Calculated properties

## rhombohedral intermetallic MgZr3Rh4 [R-3m]
DFT-r2SCAN results
volume: 17.1 Å³/atom